orthorhombic MnCo2Sn3 intermetallic (Cmmm, No. 65) (+2% biaxial strain in the (100) plane, other dimensions held) was studied in DFT-HSE06 (remark: doubtful: it relaxed to a cell whose proportions differ from the given one's by over 8%), where its calculated E_gap equals 0.00 eV. hexagonal Cs2Mo3O9(SeO3) (P63, No. 173) was studied in DFT-r2SCAN, where its K0 equals 44 GPa. Within r²SCAN+rVV10 with HSE06 band edges, fluorine replacing sulfur (FS) in 1T-TiS2 is found to have a (+/0) defect level above the top of the valence band of 0.62 eV and a (+/0) defect level below the bottom of the conduction band of 0.00 eV. Within r²SCAN with HSE06's shift, amorphous Zr48Al32Hf20 oxide (remark: a learned potential made the glass) is found to have a calculated band gap energy by the Tauc method of 5.354 eV and a n at 633 nm of 2.045. Within r²SCAN+rVV10 and r²SCAN, monoclinic La4N2Te2S (C2/m, No. 12) is found to have a Fröhlich coupling constant α for electrons of 1.57, a stabilisation energy of the electron polaron of 57 meV, an electron polaron mass of 1.0 m₀, a Fröhlich α (holes) of 1.48, a hole polaron binding energy of 52 meV and an effective mass of the hole polaron of 0.86 m₀. Within r²SCAN+rVV10, I4/mmm In(110) on Pnma Bi2S3(100) is found to have a minimum interfacial distance of 2.65 Å and an interface dipole Δ of -0.0797 eV. rhombohedral Np2H4S (R-3m, No. 166) was studied in DFT-r2SCAN, where its magnetization M equals 0.00 μB/atom. Within DFT-PBEsol, wolframite-type NiMoO4 (+2% biaxial strain in the (010) plane) (remark: not the ground state) is found to have a min. optical phonon freq. at Γ (imag. as negative) of 103.7 cm-1.